Calculated properties

[PET-OMat-S+D3(BJ) (machine-learned potential)] ceria (CeO2) (Fm-3m): unit cell volume (Z = 4) = 160.3 Å³
[DFT (PBE)] beta-NaFeO2-type ZnGeN2: volume of the conventional unit cell = 187.8 Å³, number of atoms in the cell = 16, volume per atom = 11.74 Å³
[r²SCAN+SOC] Pd4Tl3 (R-3): unit cell volume (hexagonal axes, Z = 6) = 786.0 Å³
[r²SCAN+rVV10] NaTi5O4 (P-3m1): conventional cell volume (Z = 2) = 226.6 Å³
[r²SCAN+rVV10] NiCrF6 (R-3): unit cell volume (hexagonal axes, Z = 3) = 264.5 Å³, volume per atom = 11.02 Å³
[HISS] IrCu (I4_1/amd): volume of the unit cell (Z = 4) = 103.1 Å³
[r²SCAN+U] BaBiVO6 (P3): volume of the conventional unit cell (9 atoms) = 141.0 Å³
[r²SCAN+U] AgCrO2 (P2/c): volume of the conventional unit cell (8 atoms) = 95.68 Å³